Crystal, Symmetry, Method, Result
La4N2O3, #12, GGA-PBEsol, unit cell volume 338.1 Å³; number of atoms in the cell 18
cadmium germanium diarsenide, #115, r2SCAN meta-GGA, unit cell volume 101.8 Å³; number of atoms in the cell 4
CaV4O10, Pmm2, r2SCAN+U, unit cell volume (15 atoms) 194.6 Å³; volume per atom 12.97 Å³
hafnium(IV) silicate, #65, GGA-PBEsol, unit cell volume 121.8 Å³; number of atoms in the cell 12; volume per atom 10.15 Å³
lithium protactinium oxide (LiPa3O8), #139, HSE06 hybrid DFT, unit cell volume (Z = 2) 297.6 Å³
Ni-Rh-Be compound Ni5Rh6Be5, #123, r2SCAN meta-GGA, unit cell volume (16 atoms) 172.8 Å³
Ti-Au-Ag compound Ti2AuAg3, #99, PET-OMat-S (machine-learned potential), unit cell volume (6 atoms) 103.2 Å³
copper aluminum indium selenide (CuAl3In2Se8), #81, r2SCAN meta-GGA, unit cell volume (14 atoms) 358.1 Å³; volume per atom 25.58 Å³
francium potassium chloride (Fr2K3Cl5), #12, r2SCAN meta-GGA, unit cell volume (20 atoms) 747.0 Å³
LaCoGeP, P4/nmm, r2SCAN meta-GGA, unit cell volume (8 atoms) 157.5 Å³
Au2Cu2O3, I41/amd, MACE-MPA-0 (machine-learned potential), unit cell volume (Z = 4) 380.6 Å³
tin lead silicide (Sn2Pb5Si), #160, SCAN, unit cell volume (hexagonal axes) 880.6 Å³; number of formula units Z 3